Simulation summary

formula  method  remark  out-of-plane high-frequency dielectric constant of the film
AlGaN2(100) [Pmc2_1]/Ru(10-11) [P6_3/mmc] stack  r2SCAN+rVV10  this method missed its lab check  4.76